[r2SCAN meta-GGA] Cs2TcOF5 (I4mm, #107): electron DOS effective mass = 4.0 m₀, NC (300 K) = 2e+20 cm^-3, E(next same-spin CB) − E(lowest CB) = 2.59 eV, energy separation to the opposite-spin conduction band minimum = 0.77 eV, effective mass of a hole (m*h) = 16 m₀, hole DOS effective mass = 11 m₀